Calculated properties

Formula, Space group, Method, Result
MgCdSe2, #166, vdW-DF-cx, unit cell volume (hexagonal axes) 263.1 Å³; number of formula units Z 3; volume per atom 21.93 Å³
BaCdPF, #129, PET-MAD-S 1.6 (machine-learned potential), unit cell volume (8 atoms) 179.8 Å³
kesterite Ag2ZnGeS4, -, r2SCAN+rVV10, unit cell volume 338.2 Å³; number of formula units Z 2; volume per atom 21.14 Å³
InCuO, Cmme, PBEsol, unit cell volume (12 atoms) 204.2 Å³
Zn2PtO4, #65, r²SCAN, unit cell volume 160.3 Å³; number of atoms in the cell 14
RhPdCu6, #123, GAM, unit cell volume 106.5 Å³; number of formula units Z 1
nickel disilicide (NiSi2), #64, PET-OMat-S (machine-learned potential), unit cell volume (24 atoms) 310.1 Å³; volume per atom 12.92 Å³
zinc blende Sn0.5Ge0.5, -, GFN1-xTB (tight binding), unit cell volume (8 atoms) 226.2 Å³
PtInGe, R-3m, r²SCAN, "unit cell volume (hexagonal axes, 18 atoms) 358.7 Å³"
ZrNi2Sn, P63/mmc, PET-OMat-S (machine-learned potential), unit cell volume (Z = 2) 128.8 Å³
ordered Ca3Sn0.5Si0.25Ge0.25O, #25, HSE06, unit cell volume (20 atoms) 435.2 Å³
Pt5Zn, P4/mmm, HSE06, unit cell volume 89.10 Å³; number of formula units Z 1
ReMoO6, #123, PET-MAD-S 1.6 (machine-learned potential), unit cell volume (Z = 1) 106.9 Å³; volume per atom 13.37 Å³
CuBiH4, R-3m, MS2, "unit cell volume (hexagonal axes, Z = 3) 180.9 Å³; volume per atom 10.05 Å³"
KCa7V8O16, C2, HSE06, unit cell volume (Z = 2) 744.3 Å³
Sr5EuMg2Ag4, #139, HSE06, unit cell volume (Z = 2) 788.5 Å³